First-principles data

1. NpAg2CaCl8 in No. 10, 237Np Mössbauer parameters: r2SCAN+rVV10 Np isomer shift relative to NpAl2 -3 mm/s